{"compound": "tetragonal FeRu8", "space_group": "I4/mmm", "method": "r2SCAN", "magnetic moment [μB per atom]": 0.33}
{"compound": "monoclinic Mn2As", "space_group": "Pm", "method": "r2SCAN", "magnetic moment [μB per atom]": 0.00}
{"compound": "dolomite CaMgC2O6", "space_group": "R-3", "system": "uniaxially strained by +1.6% along [11-20], zero transverse strain", "method": "HSE06", "calculated band gap [eV]": 7.18}
{"compound": "lacunar spinel GaTi4S8", "method": "r2SCAN", "band centre from the Fermi level (filled shells, S 3p) [eV]": -3.80}
{"compound": "defect chalcopyrite CdGa2S4", "space_group": "I-4", "method": "r2SCAN+rVV10", "shear modulus [GPa]": 23, "Young's modulus [GPa]": 60}
{"compound": "rhombohedral Ti(SO4)2", "space_group": "R3", "method": "r2SCAN", "volume [Å³ per atom]": 13.4}
{"compound": "BaAgN", "space_group": "C2/c", "method": "PBE0", "calculated smallest direct gap [eV]": 1.829}
{"compound": "hexagonal CaPd3Cu2", "space_group": "P6/mmm", "method": "r2SCAN", "remark": "metallic, and in good metals electrons carry most of the heat", "bulk over shear modulus": 2.29, "longitudinal sound speed [km/s]": 4.89, "transverse sound speed [km/s]": 2.57, "mean sound speed [km/s]": 2.87, "Debye temperature [K]": 334, "minimum lattice thermal conductivity [W/(m K)]": 0.85}
{"compound": "orthorhombic Ni2PdAs", "space_group": "Cmcm", "method": "r2SCAN", "permittivity at 633 nm (ε1)": -3.9, "permittivity at 633 nm (ε2)": 16}
{"compound": "rhombohedral CsTl2InCl6", "space_group": "R3", "method": "r2SCAN", "remark": "without LO-TO splitting", "highest zone-center phonon [cm⁻¹]": 265}
{"compound": "orthorhombic Sr3GeP4", "space_group": "Pnma", "method": "r2SCAN+rVV10", "shear modulus [GPa]": 29.8, "Young's modulus [GPa]": 73.9, "Poisson ratio": 0.24, "density [g/cm³]": 3.83, "hydrostatic bulk modulus [GPa]": 47.2, "universal anisotropy index": 0.30}
{"compound": "tetragonal Mg3Ag12In", "space_group": "P4/mmm", "method": "r2SCAN", "colour CIELAB (L*)": 90, "colour CIELAB (a*)": 7, "colour CIELAB (b*)": 13, "colour CIELAB (C*)": 15}
{"compound": "tetragonal Ca2NiCuN", "space_group": "P4/mmm", "method": "r2SCAN", "colour CIELAB (L*)": 75, "colour CIELAB (a*)": 2, "colour CIELAB (b*)": 0.00, "colour CIELAB (C*)": 2}
{"compound": "monoclinic BaCuFeF7", "space_group": "C2", "method": "r2SCAN+U", "energy above hull [meV/atom]": 0.0, "density [g/cm³]": 4.93}
{"compound": "monoclinic Mg2In6Bi", "space_group": "C2/m", "method": "r2SCAN", "unscreened plasma energy of free electrons [eV]": 6.78, "least unscreened plasma energy over polarisations [eV]": 5.64, "lowest plasmon [eV]": 11.38, "plasmonic quality −ε1/ε2 at 633 nm": 1.8, "sunlight absorbed by an opaque piece [%]": 13, "daylight through a 10 nm film [%]": 13}
{"compound": "trigonal CsPtO6I", "space_group": "P312", "method": "MACE-MPA-0 (machine-learned potential)", "elastic constant C44 [GPa]": 3.74, "Poisson's ratio (Hill average)": 0.308, "longitudinal speed of sound in a polycrystal [km/s]": 2.956, "transverse speed of sound in a polycrystal [km/s]": 1.556, "elastic Debye temperature [K]": 194.0}
{"compound": "orthorhombic ScZrNi10", "space_group": "Pmmm", "method": "r2SCAN", "magnetisation [T]": 0.27, "spin polarisation at Fermi level [%]": -44}
{"compound": "Nb5Co", "space_group": "Cmmm", "method": "r2SCAN", "magnetic moment [μB per atom]": 0.14}
{"compound": "monoclinic Y2MnF8", "space_group": "C2/m", "method": "r2SCAN+U", "electron effective mass [electron masses]": 1.20}
{"compound": "tetragonal K2Na4Be2O5", "space_group": "P4_2/mnm", "system": "nitrogen on the oxygen site (NO), 8j position, fractional coordinates 0.23, 0.23, 0.36, at the defect's most favourable allowed chemical potentials", "method": "r2SCAN with HSE06 band edges", "formation energy with Fermi level at valence band top (charge +1) [eV]": 1.54, "formation energy with Fermi level at valence band top (charge 0) [eV]": 1.77, "formation energy with Fermi level at valence band top (charge -1) [eV]": 4.96}
{"compound": "triclinic C14H26Mo2N3NaO17", "space_group": "P1", "method": "r2SCAN+U+rVV10", "shear modulus [GPa]": 9.5, "Young's modulus [GPa]": 24.7, "Poisson ratio": 0.30, "density [g/cm³]": 2.14, "hydrostatic bulk modulus [GPa]": 20.1, "universal anisotropy index": 1.1}
{"compound": "tetragonal KLi2VO4", "space_group": "I-42m", "method": "r2SCAN", "field gradient Vzz (K) [×10²¹ V/m²]": 0.24, "field gradient's asymmetry (K)": 0.00, "quadrupole coupling size (K) [MHz]": 0.346, "highest NQR line (K) [MHz]": 0.173, "field gradient Vzz (Li) [×10²¹ V/m²]": 0.25, "field gradient's asymmetry (Li)": 0.00}
{"compound": "tetragonal Cs2RuF6", "space_group": "I4/mmm", "method": "r2SCAN shifted to the HSE06 gap", "calculated onset above band gap [eV]": 1.59, "onset of direct absorption at 10 per μm [eV]": 6.38, "direct absorption at 589 nm [per μm]": 0.00, "efficiency of an ideal solar cell 0.5 μm thick by direct absorption [%]": 0.5}
{"compound": "monoclinic BaBiO3", "space_group": "C2/m", "system": "holes", "method": "HSE06+SOC", "highest power factor over relaxation time (300 K) [×10¹⁰ W/(m K² s)]": 28, "highest power factor over relaxation time (600 K) [×10¹⁰ W/(m K² s)]": 58, "highest power factor over relaxation time (900 K) [×10¹⁰ W/(m K² s)]": 80}
{"compound": "monoclinic ZnGe", "space_group": "C2/m", "method": "r2SCAN", "remark": "doubtful: it relaxed to a cell whose proportions differ from the given one's by over 8%", "formation energy [eV per atom]": 0.18}
{"compound": "tetragonal Pt2CuAl", "space_group": "I4/mmm", "system": "(100) surface plane, d_slab = 9.9 Å", "method": "HSE06", "density of states within about 0.2 eV of the Fermi level [states/eV per atom]": 0.230}
{"compound": "orthorhombic Ba2Pu2O7", "space_group": "Imma", "method": "r2SCAN+U", "formation energy [eV per atom]": -3.19}
{"compound": "tetragonal AgGaGeSe4", "space_group": "I-4", "method": "r2SCAN+rVV10 shifted to the HSE06 gap", "calculated onset above band gap [eV]": 0.03, "onset of direct absorption at 10 per μm [eV]": 2.74, "direct absorption at 589 nm [per μm]": 0.00, "efficiency of an ideal solar cell 0.5 μm thick by direct absorption [%]": 15.7}
{"compound": "tetragonal Ga4SnSb2Se", "space_group": "I-42m", "system": "oxygen on the antimony site (OSb)", "method": "r2SCAN+rVV10 with HSE06 band edges", "transition level above valence band (+1/-1) [eV]": 0.15, "transition level below conduction band (+1/-1) [eV]": 0.52}
{"compound": "cubic Cu6MnTaSe8", "space_group": "F-43m", "method": "r2SCAN", "gap slope with pressure [meV/GPa]": -16.5, "calculated gap slope with log volume [eV]": 0.61, "log moment slope with log volume": -0.11, "hydrostatic bulk modulus [GPa]": 36.8}
{"compound": "AgCuPdF6", "space_group": "P42nm", "method": "r2SCAN", "density [g/cm³]": 5.47}
{"compound": "triclinic Cu2ZnSnSe3S", "space_group": "P1", "system": "fluorine on the sulfur site (FS), under the most favorable growth conditions for the defect", "method": "r2SCAN with HSE06 band edges", "remark": "further charges may be stable", "formation energy with Fermi level at valence band top (charge +1) [eV]": 0.79, "formation energy with Fermi level at valence band top (charge -1) [eV]": 2.05}